Simulation summary

When ZnAg2Cl4 [I-4, #82] is calculated with r²SCAN+D4, the volume of the unit cell (14 atoms) is 344.7 Å³.
When Ti2LaLiO6 [Pmmm, #47] is calculated with DFT (r2SCAN), the unit cell volume is 117.6 Å³, the number of formula units Z is 1 and the volume per atom is 11.76 Å³.